OsCrLi4O6 [#5] by r²SCAN+U -> largest sphere-integrated spin magnetic moment 2.39 μB
MnBeF6 [#44] by r²SCAN+U -> atomic volume 12.8 A^3/atom